| compound | space group | functional | result |
|---|---|---|---|
| LiPu₂Cl₆ | P2₁/c | r2SCAN+rVV10 | unit cell volume (18 atoms) 412.2 Å³; volume per atom 22.90 Å³ |
| Sc₃Ru₂PdIn₃ | P6̄2m | DFT (PBEsol) | unit cell volume (9 atoms) 166.0 Å³; volume per atom 18.45 Å³ |